Computed values

We ran DFT-r2SCAN on TaNbIr2 (P4/mmm) and found that its reflectance (λ = 450 nm) is 59 %, its reflectance (λ = 550 nm) is 53 %, its reflectance (λ = 633 nm) is 47 % and its reflectance (λ = 650 nm) is 46 %.

We ran DFT-HSE06 on RbLi2F3 (Immm) and found that its mean atomic volume is 12 Å³/atom.

When Hf2ZrFe4Si4 (Immm) is calculated with DFT-r2SCAN, the C44 is 104 GPa, the C55 is 117 GPa and the C66 is 132 GPa.

We ran DFT-r2SCAN on YVB4 (Pbam) and found that its bare conduction-electron plasma energy E_p is 1.88 eV, its minimum Drude plasma frequency over polarization directions is 1.43 eV, its lowest-energy plasmon is 19.98 eV, its solar absorptance at zero transmittance is 51 %, its VLT (10 nm film) is 26 % and its spectral extent of optical hyperbolicity is 0.00 eV.

When CaFe2Al2B (P4/mmm) is calculated with DFT-r2SCAN, the bare conduction-electron plasma energy E_p is 2.81 eV, the lowest-energy plasmon is 15.47 eV, the solar absorptance at zero transmittance is 51 %, the VLT (10 nm film) is 34 % and the interband ε_2 averaged over 800–2500 nm is 26.

When Mg3Ag2Ga4 (C2/m) is calculated with DFT-r2SCAN, the reflectance (λ = 450 nm) is 72 %, the reflectance (λ = 550 nm) is 69 %, the reflectance (λ = 633 nm) is 66 % and the reflectance (λ = 650 nm) is 66 %.

We ran DFT-r2SCAN on Na2Ca2ReO6 (C2/m) and found that its electron density-of-states effective mass is 6.5 m0, its effective DOS N_c (T = 300 K) is 4.2e+20 per cm³, its separation between the lowest conduction band and the next one of the same spin is 0.17 eV, its hole effective mass m_h* is 12 m0, its DOS effective mass m*_DOS (holes) is 13 m0 and its hole effective density of states (Nv) at 300 K is 1.2e+21 per cm³.

When CrMn2Co3 (Cmmm) is calculated with DFT-r2SCAN, the DOS(E_F) is 0.54 per eV per atom.

We ran DFT-r2SCAN on La6Ag2N (P21/c) and found that its net magnetization is 0.032 T and its spin polarization of the density of states at the Fermi level is 3 %.

When NbPd6Ga (P4/mmm) is calculated with DFT-r2SCAN, the Ga 4p electron count per atom (filled states) is 2.0 and the Ga 4p-band center vs. E_F (occupied states) is -4.18 eV.

We ran r2SCAN+rVV10 on gallium nitride (10−10) covered by cobalt(0001) and found that its equilibrium interfacial distance d_0 is 1.92 Å.

When Ti4MoCu3 (P4/mmm) (-1.6% uniaxial strain along [100]) is calculated with MACE-MPA-0 (machine-learned potential), the mean atomic volume is 15 Å³/atom.

When Ca3TeO6 (P21/c) is calculated with DFT-r2SCAN, the ratio of bulk to shear moduli (K/G) is 1.83, the longitudinal acoustic velocity is 7.03 km/s, the transverse speed of sound is 3.95 km/s, the mean sound speed is 4.40 km/s, the Debye temperature is 557 K and the glass limit of κ_lat is 1.5 W/(m·K).

We ran r2SCAN+U+rVV10 shifted to the HSE06 gap on TlCrGe2Br8 (P-3) and found that its long-wavelength index of refraction is 2.24, its optical permittivity ε_opt is 5.03, its 589 nm refractive index is 2.39, its static electronic birefringence is 0.003, its optical birefringence at 589 nm is 0.018 and its absorption threshold for vertical transitions at α = 1 μm⁻¹ is 2.59 eV.

We ran DFT-r2SCAN on Cr3Mn3B8 (Pmm2) and found that its bare plasma frequency ω_pl is 3.46 eV, its Fermi velocity v_F (rms) is 3.03 ×10⁵ m/s, its bulk resistivity × electron mean free path is 13.5 ×10⁻¹⁶ Ω m², its ω_p,min is 2.77 eV, its maximum plasma frequency is 4.04 eV and its electrical resistivity times electron mean free path (ρ·λ) for transport along the best axis is 9.61 ×10⁻¹⁶ Ω m².

We ran DFT-r2SCAN on Ta2Fe3Ir (P63/mmc) and found that its bulk modulus B_0 is 210 GPa.

When Yb2AlSi2 (P4/mbm) is calculated with DFT-r2SCAN, the formation energy is -0.7 eV atom⁻¹.

We ran r2SCAN with hybrid band edges on an a-Sc0.7Y0.3O1.5 gate dielectric on 4H-SiC (remark: a learned potential made the glass; this method failed a lab check: barrier for electrons) and found that its conduction band offset (CBO, the insulator minus the semiconductor) is 0.437 eV.

We ran DFT-r2SCAN on Ag2ZnSbS4 (I-4) and found that its mean atomic volume is 24 Å³/atom.

When a Cl_O center in SnTe3O8 (Ia-3) (site 48e at 0.07 0.14 0.6, in the growth that favours it most) is calculated with r2SCAN with HSE06 band edges, the defect formation energy at the valence band maximum (q = +1) is -1.00 eV, the defect formation energy at the valence band maximum (q = 0) is 2.34 eV and the defect formation energy at the valence band maximum (q = -1) is 5.43 eV.

We ran DFT-r2SCAN on Ta5CuS (F-43m) and found that its ε′(633 nm) is 5.4 and its imaginary part of the dielectric function at 633 nm is 23.

When ordered Ge0.7Si0.3 (R3m) (+2.4% biaxial strain in the (11-20) plane) is calculated with DFT-r2SCAN, the wavenumber of the lowest-lying optical phonon at the Brillouin zone centre (negative if imaginary) is 54.84 cm-1.

We ran r2SCAN with HSE06 band edges on an O_As center in PtSi3As2 (P1) (site 1a at 0.94 0.56 0.59, in the growth that favours it most) and found that its E_form (E_F at midgap) is 2.50 eV.

We ran DFT-r2SCAN on Sc4Ru2PdZn (R-3m) and found that its partial DOS of Sc 3d states at E_F per eV and Sc atom is 0.53, its partial DOS of Ru 4d states at E_F per eV and Ru atom is 0.34, its partial DOS of Pd 4d states at E_F per eV and Pd atom is 0.12 and its partial DOS of Zn 3d states at E_F per eV and Zn atom is 0.021.

When a dilute Ta impurity in Ti8N5 (P-4m2) is calculated with DFT-r2SCAN, the solution energy of Ta relative to its pure element is 0.40 eV, the enthalpy of solution of Ta at saturation is 0.40 eV and the volume change per Ta solute atom is 1.4 Å³.

We ran DFT-r2SCAN on V3Pd5 (Cmmm) and found that its largest sphere-integrated spin magnetic moment is 2.03 μB.

We ran r2SCAN + SOC on Cu2CdGeSe3S (Cm) (remark: The undoped crystal's own electrons and holes change the coefficient by 10 μV/K or more up to 10¹⁹ per cm³ at 600 K and up to 10²⁰ at 900 K, and the second set's often at heavier doping and lower temperature too. Those values, of which some even have their sign reversed, hang on the gap, and on giving electrons and holes the same relaxation time. r2SCAN usually makes a gap too narrow. HSE06 gives these bands a gap of 0.97 eV) and found that its σ/τ (undoped, best-conducting axis, 300 K) is 0.0073 ×10¹⁸ per Ω m s, its σ/τ (undoped, best-conducting axis, 600 K) is 0.29 ×10¹⁸ per Ω m s, its σ/τ (undoped, best-conducting axis, 900 K) is 1.2 ×10¹⁸ per Ω m s, its undoped conductivity-to-relaxation-time ratio in the second most conductive principal direction at 300 K is 0.0058 ×10¹⁸ per Ω m s, its undoped conductivity-to-relaxation-time ratio in the second most conductive principal direction at 600 K is 0.24 ×10¹⁸ per Ω m s and its undoped conductivity-to-relaxation-time ratio in the second most conductive principal direction at 900 K is 1.0 ×10¹⁸ per Ω m s.

We ran MN12-SX on Pt3PdIn2 (P4/mmm) and found that its calculated band gap E_g is 0.0 eV.

We ran DFT-r2SCAN on VMnSi4 (C2/m) and found that its bare conduction-electron plasma energy E_p is 3.04 eV, its minimum Drude plasma frequency over polarization directions is 2.55 eV, its lowest-energy plasmon is 21.44 eV, its solar absorptance at zero transmittance is 55 %, its VLT (10 nm film) is 25 % and its spectral extent of optical hyperbolicity is 0.00 eV.

When In2Si4O11 (P-1) is calculated with sX-LDA, the calculated minimum direct band gap is 3.730 eV.

We ran DFT-r2SCAN on Y5Ge3O (P63/mcm) and found that its magnitude of the O quadrupole coupling constant is 0.592 MHz and its max. NQR freq. (O) is 0.178 MHz.

We ran r2SCAN+D3(BJ) on Hf2ZrTiSe8 (P2) (-0.8% biaxial strain in the (100) plane) and found that its lattice parameter a is 6.167 Å, its b-axis length is 7.363 Å, its c lattice constant is 6.369 Å, its mass per unit volume is 6.476 g/cc, its mean distance to the closest neighbouring atom is 2.606 Å and its shortest Ti nearest-neighbour distance is 2.566 Å.